First-principles data

Task: estimate the the RPA on a reaction (on r2SCAN's orbitals) result for InSiTe3 (space group P-31m).
Answer: energy released by reactive uptake of O2 in the random-phase approximation 8.72 eV per molecule

Task: estimate the the RPA on a reaction (on r2SCAN's orbitals) result for ordered MoSe0.5S1.5 (space group P3m1) (reaction: uptake_O2).
Answer: energy released by reactive uptake of O2 in the random-phase approximation 3.74 eV per molecule